First-principles data

| Formula | Space group | Theory | Result |
|---|---|---|---|
| Au2 Ba1 La1 Sn2 | P-3m1 | r2SCAN | bare Drude plasma energy 2.60 eV; unscreened plasma energy (minimum over polarisation directions) 2.17 eV; energy of the lowest plasmon mode 11.26 eV; −ε_1/ε_2 at 633 nm 0.25; solar absorptance at zero transmittance 51 %; visible light transmittance of a 10 nm film 42 % |
| Hf1 In1 Pd1 | P-62m | r2SCAN | bare Drude plasma energy 2.53 eV; unscreened plasma energy (minimum over polarisation directions) 0.84 eV; energy of the lowest plasmon mode 12.62 eV; solar absorptance at zero transmittance 46 %; visible light transmittance of a 10 nm film 17 %; width of the hyperbolic frequency range 0.31 eV |